Computed values

orthorhombic ScGaAl [Pnma] | r²SCAN | unit cell volume (12 atoms): 215.6 Å³ | volume per atom: 17.97 Å³
tetragonal Fe₂CoPd [I4/mmm] | PET-OMat-S (machine-learned potential) | unit cell volume: 101.5 Å³ | number of formula units Z: 2
orthorhombic RhP [Pnma] | rev-vdW-DF2 | unit-cell volume: 114.0 Å³ | number of formula units Z: 4 | volume per atom: 14.25 Å³
tetragonal HfSiO₄ [P4̄2₁m] | r²SCAN | volume of the conventional unit cell (12 atoms): 119.9 Å³
orthorhombic Ba₅Rh [Pmma] | r²SCAN | unit cell volume: 610.4 Å³ | number of atoms in the cell: 12
orthorhombic CaPtZn [Pnma] | r²SCAN | unit cell volume (12 atoms): 235.7 Å³
cubic LaMnAl₃ [Pm3̄m] | r²SCAN | unit cell volume: 97.69 Å³ | number of formula units Z: 1
tetragonal PbAl₂HfO₆ [P4/mmm] | PBE | volume of the conventional unit cell (10 atoms): 104.3 Å³
AuHg4 [I4/m] | BEEF-vdW | unit cell volume: 289.0 Å³ | number of atoms in the cell: 10 | volume per atom: 28.90 Å³
cubic (SF₃)(BF₄) [I23] | r²SCAN+rVV10 | conventional cell volume (72 atoms): 1786 Å³
tetragonal KHI₂ [I4/mcm] | AM05 | unit cell volume (16 atoms): 583.4 Å³ | volume per atom: 36.46 Å³
rhombohedral Si₅C₂Ge₃ [R3m] | r²SCAN+SOC | unit cell volume (hexagonal axes): 497.1 Å³ | number of atoms in the cell: 30
Ga4PAs3 [P-4m2] | r²SCAN | volume of the conventional unit cell: 176.6 Å³ | number of atoms in the cell: 8
Au3In [I4/mmm] | HSEsol+SOC | unit-cell volume: 281.6 Å³ | number of atoms in the cell: 16
YGaN2 [R-3m] | PBEsol | unit-cell volume (hexagonal axes): 141.7 Å³ | number of atoms in the cell: 12
monoclinic BaCa₂MgCd₅AsP₅ [Cm] | r²SCAN | unit cell volume: 710.7 Å³ | number of formula units Z: 2